First-principles data

## tetragonal CrMnAs (space group P4/nmm)
PBEsol results
remark: doubtful
unit cell volume (6 atoms): 78.16 Å³

## orthorhombic LiMg₂In (space group Pmmn)
PBE results
unit-cell volume: 169.9 Å³
number of formula units Z: 2

## trigonal AuIn₂SnBi (space group P3m1)
SevenNet-l3i5 (machine-learned potential) results
unit cell volume: 141.0 Å³
number of atoms in the cell: 5
volume per atom: 28.21 Å³

## monoclinic GaBNP (space group Cm)
PBEsol results
volume of the unit cell: 192.1 Å³
number of atoms in the cell: 16

## ZrMo7 (space group Im-3m)
r2SCAN results
unit cell volume (16 atoms): 259.2 Å³
volume per atom: 16.20 Å³

## hexagonal ZrPtAl (space group P6̄2m)
PET-MAD-S 1.6 (machine-learned potential) results
remark: doubtful: it relaxed to a cell whose proportions differ from the given one's by over 8%
unit cell volume: 160.3 Å³
number of atoms in the cell: 9

## rhombohedral Li₂SnWTe₆ (space group R3)
PET-OMat-S (machine-learned potential) results
conventional cell volume (hexagonal axes, Z = 3): 952.4 Å³

## monoclinic W₂Ru₃Ni (space group Cm)
PBEsol results
unit cell volume (Z = 2): 165.3 Å³

## tetragonal CoB (space group I4₁/amd)
r2SCAN results
unit cell volume: 122.3 Å³
number of formula units Z: 8

## tetragonal La₂CoO₄ (space group I4/mmm)
r2SCAN+U results
unit cell volume (Z = 2): 191.8 Å³

## K2PdClF3 (space group P1)
r2SCAN results
unit-cell volume (Z = 1): 147.1 Å³

## tetragonal BaPbZr₂O₆ (space group P4/mmm)
MACE-MPA-0+D3(BJ) (machine-learned potential) results
cell volume V (10 atoms): 149.3 Å³

## tetragonal CdSnS₂ (space group P4mm)
LDA results
unit cell volume (4 atoms): 89.44 Å³

## orthorhombic RbNaNiAs₂ (space group Cmcm)
HSE06 results
unit cell volume (20 atoms): 489.6 Å³
volume per atom: 24.48 Å³

## monoclinic InGaCl₆ (space group C2)
r2SCAN+D3(BJ) results
volume of the conventional unit cell: 394.7 Å³
number of formula units Z: 2

## ZrTi5Te4 (space group Cmmm)
BEEF-vdW results
unit cell volume (20 atoms): 466.5 Å³
volume per atom: 23.33 Å³

## chalcopyrite CdSnSb₂
r2SCAN results
cell volume: 559.6 Å³
number of atoms in the cell: 16

## orthorhombic GeH₃Cl (space group Cmc2₁)
PET-OMat-S+D3(BJ) (machine-learned potential) results
unit cell volume: 316.7 Å³
number of atoms in the cell: 20

## CuPt-ordered GaAlAs2 (space group R3m)
r2SCAN results
volume of the unit cell (hexagonal axes): 273.7 Å³
number of atoms in the cell: 12
volume per atom: 22.81 Å³

## Ba2FeTaO6 (space group Fm-3m)
r2SCAN results
remark: not the ground state
cell volume (40 atoms): 534.7 Å³
volume per atom: 13.37 Å³

## orthorhombic WIr₂B₆ (space group Cmcm)
r2SCAN results
cell volume V (36 atoms): 333.0 Å³
volume per atom: 9.250 Å³

## Cu4BiSb3S8 (space group Pm)
PET-OMAD-S (machine-learned potential) results
conventional cell volume (Z = 1): 324.6 Å³

## monoclinic NiAl₂ (space group P2₁/m)
HISS results
unit cell volume (Z = 2): 79.27 Å³
volume per atom: 13.21 Å³

## orthorhombic K₂NaInBi₂ (space group Ibam)
r2SCAN+rVV10 results
unit cell volume (Z = 4): 852.0 Å³

## cubic MnCd (space group Pm3̄m)
r2SCAN results
unit-cell volume: 36.32 Å³
number of atoms in the cell: 2

## tetragonal SrBe₂PAs (space group I4mm)
HSE06 results
unit cell volume: 175.4 Å³
number of atoms in the cell: 10

## monoclinic Sn₂TeS (space group P2₁/m)
r2SCAN+rVV10 results
cell volume (8 atoms): 229.4 Å³

## tetragonal Ba₂CdH₆ (space group I4/mmm)
WC results
unit-cell volume (18 atoms): 255.4 Å³

## rhombohedral YCl (space group R3̄m)
rev-vdW-DF2 results
unit cell volume (hexagonal axes, 12 atoms): 330.1 Å³

## tetragonal RbMoO(PO₄)Cl (space group P4/nmm)
r2SCAN results
volume of the conventional unit cell: 316.8 Å³
number of atoms in the cell: 18
volume per atom: 17.60 Å³

## monoclinic AcInSe₂ (space group P2₁/m)
PBEsol results
unit cell volume (Z = 2): 221.7 Å³

## hexagonal BaCo₂Al₆Si₃ (space group P6/mmm)
r2SCAN results
volume of the conventional unit cell (12 atoms): 199.4 Å³